With r2SCAN, we obtain for K3Al2(AsO4)3 [Pna21] a m*_DOS (electrons) of 0.54 m_e, an electron effective density of states (Nc) at 300 K of 1e+19 per cm³, an energy separation between the two lowest conduction bands of 0.29 eV, a valence-band density-of-states effective mass of 18 m_e, a hole effective density of states (Nv) at 300 K of 1.9e+21 per cm³ and a ΔE(VB1–VB2) of 0.00 eV.
With HSE06, we obtain for Cs3F7Ir [P4/mbm, #127] a largest sphere-integrated Ir moment magnitude of 0.54 μ_B.
Calculations on La4N2PSb2 [C2/m, #12] with r2SCAN+rVV10 yield a zz component of the N electric-field-gradient tensor in its principal axis system of -1.13 ×10²¹ V/m², a nitrogen electric field gradient (EFG) asymmetry parameter of 0.12, a size of the N NMR quadrupolar coupling C_Q of 0.556 MHz and a maximum nitrogen nuclear quadrupole resonance (NQR) frequency of 0.434 MHz.
With r2SCAN, we obtain for P3S2SbSc6 [C2/m, #12] a computed band gap E_g of 0.0 eV.
Calculations on hole carriers in potassium pentasulfide [P2_12_12_1, #19] with HSE06 + SOC yield a peak thermoelectric power factor per relaxation time at 300 K of 5.3 ×10¹⁰ W/(m K² s), a peak thermoelectric power factor per relaxation time at 600 K of 7.1 ×10¹⁰ W/(m K² s) and a peak thermoelectric power factor per relaxation time at 900 K of 8.0 ×10¹⁰ W/(m K² s).
Calculations on CoRu8 [I4/mmm, #139] with MACE-MPA-0 (machine-learned potential) yield a bulk elastic modulus of 301 GPa.
With HSE06, we obtain for the (1 0 1) facet of CdN2Si [I-42d, #122] (terminated by half a plane of N, with Cd beneath, from the bulk band edges) a VBM depth below vacuum of 5.4 eV.
With r2SCAN + SOC, we obtain for electrons in the conduction band of C2GaTi3 MAX phase (remark: The undoped crystal's own electrons and holes change the coefficient by 10 μV/K or more up to 10²¹ per cm³ at 300 K, up to 10²¹ at 600 K and up to 10²¹ at 900 K, and the second set's often at heavier doping and lower temperature too. Those values, of which some even have their sign reversed, hang on the overlap, and on giving electrons and holes the same relaxation time. r2SCAN can close a real gap. HSE06 gives these bands no gap) a S (900 K, doping 1e+18 cm⁻³) of 26 uV/K, a S (900 K, doping 1e+19 cm⁻³) of 26 uV/K, a S (900 K, doping 1e+20 cm⁻³) of 26 uV/K and a S (900 K, doping 1e+21 cm⁻³) of 26 uV/K.
With r2SCAN+rVV10 with HSE06 band edges, we obtain for Pnma Ca2GeO4(010) on I-42d CuAlS2(101) a valence band offset E_v(Ca2GeO4) − E_v(CuAlS2) of -2.98 eV and a conduction band offset E_c(Ca2GeO4) − E_c(CuAlS2) of -0.66 eV.
With MACE-MPA-0 (machine-learned potential), we obtain for In6S7 [P21/m] (-0.75% biaxial strain in the (001) plane) a ΔE vs. the undeformed cell of 0.628 meV/atom and an average in-plane stress (tensile positive) of -0.568 GPa.
With r2SCAN + SOC, we obtain for Au2S4Sr [I4_1/a, #88] an electronic band gap at the r2SCAN+SOC level of 0.96 eV.
Calculations on ordered KBa0.5Sr0.5I3 [R3, #146] (-1.5% biaxial strain in the (0001) plane, other dimensions held) with r2SCAN yield a softest optical mode frequency at q = 0 (negative if unstable) of 25.11 cm^-1, a mean electronic dielectric constant ε_∞ of 2.955, an isotropically averaged refractive index n(λ → ∞) of 1.719 and a birefringence (n_e − n_o) of 0.002.